Computed values

Co2NiO3 (P-3m1) by PBEsol+DMFT (remark: not the ground state) -> largest local d moment surviving at long times in the paramagnet 2.852 μB, largest equal-time local magnetic moment of any d shell 2.878 μB
K2NaN3H6 (P4_2/m) by r²SCAN -> high-frequency dielectric constant ε_∞ 2.46, ε_ionic 6.20, refraction index 1.57, birefringence δ 0.015, sub-bandgap reflectance 0.049, electronic dipole polarizability 11.8 Å³ per formula unit
Au11CuSr (C2/m) by r²SCAN -> mean atoms-in-molecules (AIM) basin volume for Sr 17.8 Å3, mean atoms-in-molecules (AIM) basin volume for Cu 11.6 Å3, mean atoms-in-molecules (AIM) basin volume for Au 19.6 Å3
Pb4AtI7 (Cm) by optB86b-vdW -> directional harmonic mean hole mass ⟨1/m_h*⟩⁻¹ 0.883 mₑ
Ba4GeAs4 (P4_2/nmc) by r²SCAN+rVV10 shifted to the HSE06 gap -> theoretical absorption onset energy minus bandgap 0.46 eV, direct absorption edge (α = 10 μm⁻¹) 1.71 eV, 589 nm absorption coefficient due to k-conserving transitions 18 per μm, ideal solar cell efficiency for a 0.5 μm thick absorber with direct absorption only 18.0 %
hexagonal Re (10-10)/cubic BaS (100) stack by r²SCAN+rVV10 (remark: this method failed a lab check: work of separation) -> interfacial work of separation 1.74 J m⁻²
Sc2GeO5 (C2/c) by r²SCAN -> formation energy -3.1 eV/atom
Ni(111) on MoN(10−10) (δ-MoN structure) by r²SCAN+rVV10 -> interfacial work of separation 3.01 J m⁻², interfacial work of adhesion (bounded above by 2γ of the metal) 3.01 J m⁻², contact angle θ 77.5 degrees, interlayer distance at the interface 1.61 Å
BaSrCoPdN (Imma) by PBEsol+DMFT -> largest local d moment surviving at long times in the paramagnet 1.622 μB, largest equal-time local magnetic moment of any d shell 1.987 μB
Zn2Ca3Li2P4 (P-3m1) by r²SCAN+rVV10 -> bulk elastic modulus 64 GPa
HfCaN2 (Fd-3m) by r²SCAN -> magnetic moment per atom 0.0 μ_B/atom
ZnHg3S2Te2 (Amm2) by LDA -> average volume per atom 27 A^3/atom